Simulation summary

formula & symmetry & case & method & remark & result \\
\hline
Ag$_{4}$Al$_{3}$Ca$_{2}$Mg & P-4m2 & - & r²SCAN & - & average DOS within approximately ±0.4 eV of the Fermi level 0.455 states/eV per atom \\
Al$_{4}$YZr & F-43m & - & HSE & - & calculated bandgap 0.0 eV \\
Hg$_{2}$MgTe$_{3}$ & Cmc2$_{1}$ & (1 1 0) surface, outermost layer Hg$_{2}$Te$_{2}$, subsurface MgHgTe$_{2}$ and, on the other side, outermost layer MgHgTe$_{2}$, subsurface MgHgTe$_{2}$ & r2SCAN+rVV10 & - & γ$_{avg}$ 0.27 J/m²; tensile surface stress averaged over both faces and all in-plane directions 0.3 N/m \\
MnNi$_{4}$Zn & C2/m & - & r²SCAN & metallic, and in good metals electrons carry most of the heat & bulk modulus divided by modulus of rigidity 2.46; compressional wave velocity 5.61 km/s; transverse sound velocity 2.88 km/s; mean sound speed 3.22 km/s; Debye temperature (Θ$_{D}$) 427 K; κ$_{min}$ 1.3 W m⁻¹ K⁻¹ \\
O$_{32}$PtSc$_{15}$Zn$_{8}$ & C2/m & - & HSE & - & calculated bandgap 2.5 eV \\
AlCa$_{2}$FO$_{9}$Si$_{2}$Ti & P1 & temperature: 300 K & r²SCAN & - & lattice thermal conductivity 3.8 W m⁻¹ K⁻¹; isotopically pure κ$_{ph}$ 3.9 W m⁻¹ K⁻¹; lattice thermal conductivity at a grain size of 100 nm 3.2 W m⁻¹ K⁻¹; lattice thermal diffusivity (D$_{lat}$) 1.5 mm²/s; volumetric heat capacity at constant volume 2.54 MJ/(m³ K); heat-capacity-weighted relative anharmonic linewidth (% of phonon frequency) 2.6 \\
Pt$_{3}$RhSr$_{2}$ & R-3m & - & r²SCAN & - & plasma energy 3.87 eV; RMS Fermi velocity 5.90 ×10⁵ m/s; ρ$_{0}$ × λ 20.1 ×10⁻¹⁶ Ω m²; minimum unscreened plasma frequency 3.85 eV; largest principal value of ω$_{p}$ 3.88 eV; best-axis ρλ 20.1 ×10⁻¹⁶ Ω m² \\
As$_{5}$In$_{6}$P & P3m1 & - & r²SCAN & - & formation energy -0.4 eV/atom \\
O$_{4}$PtZn$_{2}$ & Imma & - & the Bethe-Salpeter equation (on r2SCAN's bands) & - & BSE binding energy of the lowest singlet exciton 0.335 eV; energy of the first non-dark singlet exciton relative to the lowest singlet 286 meV \\
Al$_{4}$Ba$_{2}$MgZn$_{3}$ & P-4m2 & - & r²SCAN & - & real part of the dielectric function at 633 nm -4.0; imaginary part of the relative permittivity at 633 nm 23 \\
Br$_{4}$Li$_{2}$Mg & Cmmm & hole carriers & HSE06 + SOC & - & S (300 K, doping 1e+18 cm⁻³) 649 uV/K; S (300 K, doping 1e+19 cm⁻³) 451 uV/K; S (300 K, doping 1e+20 cm⁻³) 259 uV/K; S (300 K, doping 1e+21 cm⁻³) 98 uV/K \\
Ba$_{2}$F$_{2}$NiO$_{2}$ & I4/mmm & - & revTPSS & - & average DOS within approximately ±0.2 eV of the Fermi level 0.300 states/eV per atom; spin polarisation near the Fermi level -67.09 %; maximum local spin moment 0.963 μB \\